According to DFT (r2SCAN), RbIr$_4$P$_3$ [#123] has a cell volume V (8 atoms) of 147.6 Å³.

At the hybrid DFT (HSE06) level, CsTmCdTe$_3$ [#63] shows a volume of the unit cell of 911.8 Å³, a number of atoms in the cell of 24 and a volume per atom of 37.99 Å³.

According to hybrid DFT (HSE06), Co3PtAl4 [R3] (remark: doubtful) has a unit cell volume (hexagonal axes, 24 atoms) of 324.7 Å³ and a volume per atom of 13.53 Å³.

At the r2SCAN+rVV10 level, GaAl$_2$Sb$_3$ [#9] shows a conventional cell volume of 694.8 Å³ and a number of formula units Z of 4.

At the DFT (r2SCAN) level, Li2VRhAs2 [P-4m2] shows a cell volume (Z = 1) of 98.04 Å³ and a volume per atom of 16.34 Å³.

According to PET-OMat-S (machine-learned potential), Ti$_8$N [#136] has a volume of the unit cell of 283.4 Å³ and a number of formula units Z of 2.

At the DFT (PBEsol) level, Ti$_2$Rh$_6$B [#225] shows a volume of the conventional unit cell of 473.8 Å³, a number of atoms in the cell of 36 and a volume per atom of 13.16 Å³.

At the OFR2 level, CaMgAu2In2 [P-3m1] shows a cell volume of 130.6 Å³, a number of formula units Z of 1 and a volume per atom of 21.77 Å³.

At the r2SCAN+rVV10 level, Pb15MoS16 [I4/mmm] shows a unit cell volume (64 atoms) of 1647 Å³ and a volume per atom of 25.74 Å³.

According to DFT (r2SCAN), Ag$_2$Zn$_2$O$_5$ [#1] has a cell volume V of 852.4 Å³, a number of formula units Z of 7 and a volume per atom of 13.53 Å³.

According to DFT (r2SCAN), Zr$_4$Ni$_4$Sn$_3$Sb [#215] has a volume of the unit cell (12 atoms) of 228.2 Å³.

According to SevenNet-l3i5+D3(BJ) (machine-learned potential), Ba$_2$PbSnF$_8$ [#99] has a unit cell volume of 213.8 Å³ and a number of formula units Z of 1.